Simulation summary

Zn2(SO4)S in I-42d by r²SCAN, averaged at 300 K -> average hole effective mass 4.64 m_0
Mg3Ga4Se6S3 in P-3m1, #164 by r²SCAN+rVV10, averaged at 300 K -> average hole effective mass 2.07 m_0
LiTaN2 in R-3m, #166 by r²SCAN, averaged at 300 K -> average hole effective mass 0.84 m_0
NaBiO2 in C2/c, #15 by PBE, averaged at 300 K -> average hole effective mass 0.773 m_0
PtRhSI5 in P-1, #2 by r²SCAN+rVV10, averaged at 300 K -> average hole effective mass 1.46 m_0
Ag4SiO4 in P42/n by r²SCAN, averaged at 300 K -> average hole effective mass 1.34 m_0
orthorhombic LaGaO3 in Pnma, #62 by r²SCAN, averaged at 300 K -> average hole effective mass 2.11 m_0
rock salt ZnO in Fm-3m, #225 by r²SCAN, averaged at 300 K -> average hole effective mass 0.95 m_0 [measured: ZnO (wurtzite, P63mc): hole mass 0.59 m_e]